* F19Li3Zr4 (P-1, No. 2): DFT-r2SCAN mean Bader basin volume V_Bader of Li 3.2 Å^3, mean Bader basin volume V_Bader of Zr 9.6 Å^3, mean Bader basin volume V_Bader of F 15.5 Å^3
* interface of Ge0.5625Si0.4375 with Sn0.125Si0.875, (001) orientation, at the in-plane lattice constant of Ge: HSE06 + spin-orbit coupling computed band gap Eg of Ge0.5625Si0.4375 0.699 eV
* Cu(IO3)2·2H2O (P21/c): r²SCAN+rVV10 elastic constant C44 37.6 GPa, elastic constant C55 34.3 GPa, elastic constant C66 21.8 GPa, elastic constant C15 11.9 GPa, elastic constant C25 -2.0 GPa, elastic constant C35 14.3 GPa
* NaEuP4O12 (P21/c): DFT-HSE06 computed min. direct gap 3.60 eV
* SnVO4 (Cmmm): the RPA on the spins' coupling (on r²SCAN+U's orbitals) (remark: too small to rank the orders) E_AFM − EFM (RPA) 1 meV per magnetic atom
* LaZr2Cu (P4mm): DFT-r2SCAN Cu 3d orbital occupancy per atom 9.6, DOS-weighted average of E − EF over occupied Cu 3d states -3.41 eV
* B8P6SbAs (Amm2), -2.4% uniaxial strain along [001]: DFT-HSE06 a 6.591 Å, b-axis length 6.590 Å, cell length c 9.041 Å, ρ 3.966 g/cm3, average nearest-neighbor distance ⟨dNN⟩ 1.963 Å, shortest Sb–neighbor distance in the first coordination shell 2.172 Å
* palladium silicide (Pd2Si) (P4/nmm, No. 129): DFT-r2SCAN CIE 1976 lightness 79, a* 2, CIE 1976 b* coordinate 9, CIELAB chroma C* 9
* NiPt5 (Cmmm, No. 65): DFT-r2SCAN cell volume per atom 14.7 Å3/atom
* Ba2Lu2O5SrTe (I4/mmm, No. 139): BEEF-vdW mixing energy relative to Sr3Lu2O5Te and Ba3Lu2O5Te in the P4/mmm structure -14.90 meV per atom
* half-Heusler RhSnTa: DFT-r2SCAN elastic constant C11 273 GPa, elastic constant C12 135 GPa, elastic constant C44 81.8 GPa
* BaLa2O7Ru (P21/c, No. 14): DFT-r2SCAN elastic constant C11 137 GPa, elastic constant C12 62.5 GPa, elastic constant C13 70.1 GPa, elastic constant C22 178 GPa, elastic constant C23 72.0 GPa, elastic constant C33 195 GPa